First-principles data

Within PBE+D3(BJ), orthorhombic NaBCl4 (No. 63) is found to have a unit cell volume of 559.2 Å³ and a number of atoms in the cell of 24.
cubic Mg3Ru8Sn5 (No. 221) was studied in r2SCAN, where its unit cell volume equals 251.8 Å³ and its number of formula units Z equals 1.
rhombohedral Ta4TiC5 (No. 166) was studied in vdW-DF3-opt1, where its unit cell volume (hexagonal axes, 30 atoms) equals 325.4 Å³ and its volume per atom equals 10.85 Å³.
Within SCAN+rVV10, TiSi4C5 (P3m1) is found to have a unit cell volume (Z = 1) of 108.2 Å³ and a volume per atom of 10.82 Å³.
Within r2SCAN+U, orthorhombic CaNiMoO(PO4)2 (No. 62) is found to have a unit cell volume of 693.8 Å³ and a number of atoms in the cell of 56.
Within rev-vdW-DF2, monoclinic GaAl2As2Sb (No. 8) is found to have a unit cell volume (12 atoms) of 303.9 Å³.
monoclinic GaAl2As3 (No. 9) was studied in PBEsol, where its unit cell volume (Z = 4) equals 548.4 Å³ and its volume per atom equals 22.85 Å³.
orthorhombic Lu6PS4 (No. 63) was studied in PBEsol, where its unit cell volume (Z = 4) equals 859.6 Å³ and its volume per atom equals 19.54 Å³.
trigonal BiSc2Ga3N6 (No. 156) was studied in PET-MAD-S 1.6 (machine-learned potential), where its unit cell volume equals 133.3 Å³ and its number of formula units Z equals 1.
monoclinic Sr2BiNbO6 (No. 12) was studied in SevenNet-0 (machine-learned potential), where its unit cell volume (Z = 2) equals 304.9 Å³.
Within r2SCAN, tetragonal BaPd2P2 (No. 123) is found to have a unit cell volume of 104.5 Å³ and a number of atoms in the cell of 5.
rhombohedral HfTiNbSe6 (No. 146) was studied in vdW-DF-cx, where its unit cell volume (hexagonal axes) equals 593.5 Å³ and its number of formula units Z equals 3.